At the r²SCAN level, Ca2V2O7 [P-1, triclinic] shows a mean phonon frequency (Ca) of 202 cm-1, a mean phonon frequency (V) of 400 cm-1 and a mean phonon frequency (O) of 433 cm-1.
According to r²SCAN, YNi2Sn [Fm-3m, cubic] has an interband ε2 (0.5 eV) of 48, an interband ε2 (0.75 eV) of 36, an interband ε2 (1 eV) of 26, an interband ε2 (1.25 eV) of 21, an interband ε2 (1.5 eV) of 21 and an interband ε2 (2 eV) of 15.
At the r2SCAN+rVV10 level, P4S10 [P-1] shows an elastic constant (C11) of 17.1 GPa, an elastic constant (C12) of 7.2 GPa, an elastic constant (C13) of 5.2 GPa, an elastic constant (C22) of 21.3 GPa, an elastic constant (C23) of 4.0 GPa and an elastic constant (C33) of 22.4 GPa.
At the r2SCAN+D4 level, W2Si3As3S4 [P-3] shows a computed band gap of 1.01 eV.
At the LDA level, the ZrMoO4(110) surface [I41/amd, tetragonal] (8.8 Å thick film) (remark: doubtful) shows a net magnetic moment of 0.20 μB/atom.
According to r2SCAN with HSE06 band edges, the N_Sb defect in half-Heusler YPtSb has a transition level above valence band (0/-1) of 0.18 eV and a transition level below conduction band (0/-1) of 0.61 eV.
At the r²SCAN level, Nd2Cu2Cd [P4/mbm, tetragonal] shows a mean Bader basin volume (Nd) of 21.6 Å³, a mean Bader basin volume (Cu) of 21.1 Å³ and a mean Bader basin volume (Cd) of 28.4 Å³.
At the r2SCAN+rVV10 shifted to the HSE06 gap level, Tl3Tb2YTe6 [C2/m, monoclinic] (remark: 4f levels left out) shows a computed onset above band gap of 1.37 eV, an onset of direct absorption at 10 per μm of 2.81 eV, a direct absorption at 589 nm of 0.10 per μm and an efficiency of an ideal solar cell 0.5 μm thick by direct absorption of 5.4 %.